compound	symmetry	theory	result
Co2PF	R-3m	PBEsol	unit cell volume (hexagonal axes, Z = 3) 121.2 Å³; volume per atom 10.10 Å³
magnesium lanthanum telluride MgLa2Te4	R-3m	r2SCAN+D3(BJ)	unit cell volume (hexagonal axes) 745.9 Å³; number of formula units Z 3
rock-salt titanium mononitride	-	SCAN	unit cell volume 75.93 Å³; number of formula units Z 4
lithium molybdenum fluoride LiMoF5	P4/n	r2SCAN	unit cell volume (Z = 2) 189.3 Å³
Ag2LiSbS4	I-42m	PBEsol	unit cell volume (16 atoms) 366.3 Å³
sodium copper oxide NaCuO	I4/mmm	SevenNet-l3i5 (machine-learned potential)	unit cell volume 371.9 Å³; number of atoms in the cell 24
Ni-Ag-In compound NiAg3In2	P-3m1	r2SCAN	unit cell volume (Z = 1) 104.3 Å³
Hf-Ti-Zn-Ga compound HfTiZnGa	I-4m2	PBEsol	unit cell volume (Z = 2) 129.8 Å³; volume per atom 16.23 Å³